Calculated properties

Compound & Space group & Theory & Net moment [μB per formula unit] \\
\hline
K4Ce3O7(O2) & Cm & DFT (r2SCAN) & 0.00 \\